With PET-OMat-S (machine-learned potential), we obtain for tetragonal BiBaSr (space group I4/mmm) a unit cell volume (12 atoms) of 512.1 Å³.
With PET-OMat-S (machine-learned potential), we obtain for cubic beryllium fluoride (space group Fm-3m) a unit cell volume (Z = 4) of 95.54 Å³ and a volume per atom of 7.961 Å³.